First-principles data

| Crystal | Space group | Functional | Plasma frequency [eV] | rms electron group velocity at EF [×10⁵ m/s] | ρ·λ [×10⁻¹⁶ Ω m²] | Smallest principal plasma frequency [eV] | Maximum plasma energy ħω_p [eV] | ρ0λ along the best axis [×10⁻¹⁶ Ω m²] |
|---|---|---|---|---|---|---|---|---|
| Pd1 Sn2 Sr1 Zn1 | P4/nmm, #129 | r²SCAN | 4.86 | 7.40 | 16.3 | 3.66 | 5.36 | 13.3 |
| Ag1 Au5 Cu4 | P4/mmm, #123 | r²SCAN | 8.20 | 11.8 | 8.88 | 7.76 | 8.41 | 8.14 |
| Bi2 La3 Y1 | P-4m2, #115 | r2SCAN+rVV10 | 2.33 | 3.09 | 31.3 | 1.56 | 2.63 | 25.0 |
| Ag2 Ca1 Sn3 | Immm, #71 | r²SCAN | 4.55 | 7.08 | 18.7 | 3.41 | 5.06 | 15.8 |
| Ga4 Ni1 Pt3 Sr2 | P-4m2, #115 | r²SCAN | 4.42 | 5.34 | 14.2 | 3.14 | 4.93 | 11.0 |
| Y2CoCuAl4 | Amm2 | r²SCAN | 3.58 | 4.61 | 19.3 | 2.50 | 4.58 | 11.9 |
| Ni3Cr2Ti(PO4)6 | R3 | r2SCAN+U | 0.29 | 0.41 | 245 | 0.22 | 0.33 | 206 |
| Pd2Au3Zn | P-1 | r²SCAN | 6.32 | 8.90 | 11.5 | 5.77 | 6.96 | 9.83 |